Computed values

We ran HSE06 on RuGa2 (Fddd) (+1% biaxial strain in the (100) plane) and found that its atomic volume is 14.1 Å^3/atom.

We ran r2SCAN+SOC on BaHfAs2 (#194) and found that its atomic volume is 26.4 Å^3/atom.

When Sc7Ir2Te2 (#44) is calculated with r²SCAN, the atomic volume is 22.1 Å^3/atom.

When BiInWSe5 (#2) is calculated with r2SCAN+rVV10, the atomic volume is 25.2 Å^3/atom.